PtBa4P in P2/m
functional: r2SCAN+rVV10
layer net moment: 0.25 μB per formula unit
layer thickness between outermost nuclei: 3.33 Å
layer spacing in the crystal: 7.80 Å
shortest contact between layers: 5.12 Å